r2SCAN run on Cs₂LiLuF₆ [Fm3̄m] finished: unit cell volume (40 atoms) = 673.2 Å³
r2SCAN run on Li₂PrBO₄ [I4̄2m] finished: unit cell volume = 155.0 Å³, number of atoms in the cell = 16, volume per atom = 9.690 Å³
rev-vdW-DF2 run on BiIn₂ScTe₆ [Cm] finished: unit cell volume = 642.3 Å³, number of formula units Z = 2
HISS run on A15 V3Ge [Pm-3n] finished: unit cell volume (Z = 2) = 103.9 Å³, volume per atom = 12.98 Å³
revTPSS run on MnFe₂Co₃ [P4/mmm] finished: unit cell volume (6 atoms) = 67.14 Å³
r2SCAN run on TmCuSi [P6₃/mmc] finished: unit cell volume (6 atoms) = 106.4 Å³
LDA run on GeSi₅C₂ [P3m1] finished: unit cell volume = 115.4 Å³, number of formula units Z = 1
r2SCAN run on ZrNbB4 [Pmmm] finished: unit cell volume (Z = 1) = 58.39 Å³, volume per atom = 9.732 Å³
PBE run on ZrGe2SiO8 [P3] finished: unit cell volume (12 atoms) = 236.6 Å³
PBEsol run on Sr2HgAsSb [Cmc21] finished: unit cell volume = 604.9 Å³, number of formula units Z = 4
PBE run on Sr₆SiGeO₂ [Imm2] finished: unit cell volume = 524.2 Å³, number of atoms in the cell = 20
r²SCAN+D3(BJ) run on VB3 [R-3m] finished: unit cell volume (hexagonal axes, Z = 6) = 183.7 Å³
PBE run on C15 GdMg₂ finished: unit cell volume = 637.4 Å³, number of atoms in the cell = 24
BLYP run on Sr₂Bi₂O₅ [Pnma] finished: unit cell volume = 755.6 Å³, number of atoms in the cell = 36
PET-MAD-S 1.6 (machine-learned potential) run on MgYCuZn [F4̄3m] finished: unit cell volume = 303.0 Å³, number of formula units Z = 4
rSCAN run on CaF2-type NiSi₂ finished: unit cell volume (Z = 4) = 155.9 Å³, volume per atom = 12.99 Å³
r2SCAN run on Ta₁₀NbV [C2/m] finished: unit cell volume = 424.3 Å³, number of formula units Z = 2
r2SCAN run on Li4CaAs2 [R-3m] finished: unit cell volume (hexagonal axes) = 375.5 Å³, number of atoms in the cell = 21
LDA run on Ta₃CrMo₂ [P4/mmm] finished: unit cell volume (6 atoms) = 92.39 Å³
LDA run on Ca3Ag2Ga [P4/mmm] finished: unit cell volume = 136.1 Å³, number of formula units Z = 1
r2SCAN run on Sc₆Pd₅Cu [Immm] finished: unit cell volume (Z = 2) = 425.5 Å³
rev-vdW-DF2 run on MoReS₄ [P6̄m2] finished: unit cell volume (6 atoms) = 105.9 Å³
LDA run on diamond cubic Si finished: unit cell volume (8 atoms) = 157.5 Å³
r2SCAN run on SrCa₂Zr₂O₇ [Cmc2₁] finished: unit cell volume = 667.7 Å³, number of atoms in the cell = 48
r2SCAN run on LiGaO2 [P63/mmc] finished: unit cell volume (Z = 2) = 85.79 Å³
PBEsol run on YHgO₆I [P312] finished: unit cell volume (9 atoms) = 122.7 Å³
LDA run on TiMo5Ge2 [P-4m2] finished: unit cell volume = 115.4 Å³, number of atoms in the cell = 8
SevenNet-0 (machine-learned potential) run on ScSbTe [P4/nmm] finished: unit cell volume = 167.4 Å³, number of formula units Z = 2, volume per atom = 27.89 Å³
LDA run on 3R-WS₂ [R3m] finished: unit cell volume (hexagonal axes) = 154.0 Å³, number of atoms in the cell = 9
r²SCAN+U run on Ca₂TiTcO₆ [P2₁/c] finished: unit cell volume = 228.0 Å³, number of atoms in the cell = 20
r2SCAN run on Ti₃Ta₂MoB₄ [Amm2] finished: unit cell volume (20 atoms) = 235.8 Å³
r2SCAN run on CoCu₇ [P6̄m2] finished: unit cell volume (8 atoms) = 99.79 Å³